Simulation summary

Formula & Symmetry & Method & Unit cell volume [Å³] & Number of atoms in the cell \\
\hline
HfTaSe$_2$Te$_2$ & C2/m & rVV10 & 644.9 & 24 \\